## Mg2Ge2As3P (C2)
r2SCAN meta-GGA results
bulk modulus: 62.1 GPa